DFT results

Task: estimate the r2SCAN+U result for a (001) slab of Mn₂ZnF₆ (P4₂/mnm, #136) (terminated by ZnF₂ over MnF₂, from the bulk band edges).
Answer: surface ionization potential (IP) 6.1 eV

Q: What does GGA-PBEsol give for a free-standing 2D crystal of Na₂BrI (remark: doubtful)?
A: The ionization potential (IP) is 6.2 eV.

Q: What does r2SCAN+rVV10 give for a (100) slab of β-VNaO₃?
A: The surface ionization potential (IP) is 6.8 eV.

Task: estimate the HSE result for a (010) slab of Ag₂GeS₃ (Cc, #9) (terminated by Ag over S, from the bulk band edges).
Answer: surface ionization potential (IP) 6.1 eV

Q: What does r²SCAN give for a (010) slab of Pt₂SrS₄ (P2₁/m, #11) (terminated by half a plane of PtS₂ over SrPtS₂, from the bulk band edges)?
A: The surface ionization potential (IP) is 5.9 eV.

Q: What does r²SCAN give for a (010) slab of YNa₃I₂Br₄ (P2₁/c, #14)?
A: The surface ionization potential (IP) is 6.9 eV.

Q: What does r2SCAN+rVV10 give for the (010) surface of AgMnInTe3 (Cm) (ending in AgMnInTe3 over AgMnInTe3, from the bulk band edges)?
A: The surface ionization potential (IP) is 5.2 eV.

Task: estimate the r2SCAN+rVV10 result for a (021) slab of NaOH·H₂O (C2/m, #12).
Answer: surface ionization potential (IP) 5.9 eV

Q: What does HSE give for a (001) slab of monoclinic MnSb₂S₄ (terminated by S over Sb, from the bulk band edges)?
A: The surface ionization potential (IP) is 5.3 eV.